Calculated properties

Mn₄HgSTe₄ in #160
functional: MACE-MPA-0 (machine-learned potential)
remark: not the ground state
unit-cell volume (hexagonal axes, Z = 3): 950.3 Å³
volume per atom: 31.68 Å³

Nb3CuC in Cmcm
functional: r2SCAN
unit-cell volume (20 atoms): 289.8 Å³

ScHf₂Pt₃ in #123
functional: r²SCAN+SOC
unit-cell volume: 109.2 Å³
number of atoms in the cell: 6

La₅SiTe₄ in #87
functional: MACE-MPA-0 (machine-learned potential)
unit-cell volume (20 atoms): 668.4 Å³
volume per atom: 33.42 Å³